Interstitial H in wolframite-type ScNbO4 (P2/c) was studied in HSE06 (remark: further charges may be stable), where its no-phonon line energy for hole trapping by the defect in charge state 0 equals 4.39 eV, its relaxation energy for hole capture in charge state 0 equals 1.01 eV, its mean phonon energy of the q → q + 1 hole-capture transition with q = 0 equals 86 meV, its lower bound to the Huang-Rhys S factor for hole capture at a centre in charge state 0 equals 11.8, its classical hole capture barrier from the configuration coordinate diagram (initial charge 0) equals 2.82 eV and its emission peak energy for radiative hole capture in charge state 0 equals 3.38 eV. Within r2SCAN+rVV10 with HSE06 band edges, W_Nb in silver niobium sulfide (Ag₃NbS₄) (P4̄3m, No. 215) is found to have a no-phonon line energy for hole trapping by the defect in charge state 0 of 1.28 eV, a relaxation energy for hole capture in charge state 0 of 0.08 eV, an emission peak energy for radiative hole capture in charge state 0 of 1.20 eV and a spectral width of the emission at room temperature (h⁺ capture, initial q = 0) of 0.15 eV. Mg on Y's site in Sr6YAl(BO3)6 (R-3) was studied in r2SCAN with HSE06 band edges (remark: further charges may be stable), where its zero-phonon transition energy for electron capture by the q = 0 defect equals 5.19 eV, its structural relaxation energy after a defect of charge 0 captures an electron equals 1.37 eV, its average phonon energy ⟨ħω⟩ for electron trapping at a defect of charge 0 equals 81 meV, its lower bound to the Huang-Rhys S factor for electron capture at a centre in charge state 0 equals 16.9, its classical NMP barrier (e⁻ capture, initial charge state 0) equals 2.66 eV and its peak photon energy emitted if electron capture by the 0 charge state is radiative equals 3.82 eV. V_Zn in magnesium zinc oxide (MgZnO₂) (Pmc2₁, No. 26) was studied in r2SCAN with HSE06 band edges (remark: further charges may be stable), where its zero-phonon transition energy for electron capture by the q = -1 defect equals 1.53 eV, its structural relaxation energy after a defect of charge -1 captures an electron equals 0.88 eV, its average phonon energy ⟨ħω⟩ for electron trapping at a defect of charge -1 equals 56 meV, its lower bound to the Huang-Rhys S factor for electron capture at a centre in charge state -1 equals 15.8, its classical NMP barrier (e⁻ capture, initial charge state -1) equals 0.12 eV and its peak photon energy emitted if electron capture by the -1 charge state is radiative equals 0.65 eV. Mg_Ga in strontium gallium tantalum oxide (SrGaTaO₅) (C2/c, No. 15) was studied in r2SCAN with HSE06 band edges, where its zero-phonon transition energy for electron capture by the q = 0 defect equals 4.08 eV, its structural relaxation energy after a defect of charge 0 captures an electron equals 1.56 eV, its average phonon energy ⟨ħω⟩ for electron trapping at a defect of charge 0 equals 51 meV, its lower bound to the Huang-Rhys S factor for electron capture at a centre in charge state 0 equals 30.4, its classical NMP barrier (e⁻ capture, initial charge state 0) equals 1.02 eV and its peak photon energy emitted if electron capture by the 0 charge state is radiative equals 2.52 eV. Cd on Te's site in Mg3CdTe4 (P-43m) was studied in HSE06 (remark: further charges may be stable), where its no-phonon line energy for hole trapping by the defect in charge state +1 equals 1.59 eV, its relaxation energy for hole capture in charge state +1 equals 0.74 eV, its emission peak energy for radiative hole capture in charge state +1 equals 0.85 eV and its spectral width of the emission at room temperature (h⁺ capture, initial q = +1) equals 0.47 eV. Within r2SCAN with HSE06 band edges, Ni_V in I1 La1 O9 V2 (Pbcm, No. 57) (crystallographic site 4c, frac. coords. [0.47, 0.25, 0]) is found to have a zero-phonon transition energy for electron capture by the q = -1 defect of 2.05 eV, a structural relaxation energy after a defect of charge -1 captures an electron of 0.66 eV, an average phonon energy ⟨ħω⟩ for electron trapping at a defect of charge -1 of 64 meV, a lower bound to the Huang-Rhys S factor for electron capture at a centre in charge state -1 of 10.3, a classical NMP barrier (e⁻ capture, initial charge state -1) of 0.73 eV and a peak photon energy emitted if electron capture by the -1 charge state is radiative of 1.39 eV. F_S in rubidium mercury sulfide (Rb₂Hg₃S₄) (Ibam, No. 72) was studied in r2SCAN+rVV10 with HSE06 band edges, where its zero-phonon transition energy for electron capture by the q = 0 defect equals 1.49 eV, its structural relaxation energy after a defect of charge 0 captures an electron equals 0.74 eV, its average phonon energy ⟨ħω⟩ for electron trapping at a defect of charge 0 equals 23 meV, its lower bound to the Huang-Rhys S factor for electron capture at a centre in charge state 0 equals 32.5, its classical NMP barrier (e⁻ capture, initial charge state 0) equals 0.19 eV and its peak photon energy emitted if electron capture by the 0 charge state is radiative equals 0.76 eV.